According to r2SCAN+rVV10, PbSe2 [I4/mcm] has an interband ε2 (3 eV) of 14 and an interband ε2 (5 eV) of 10.
According to r2SCAN, ScPtCuAl [F-43m] has an interband ε2 (3 eV) of 7.9 and an interband ε2 (5 eV) of 9.0.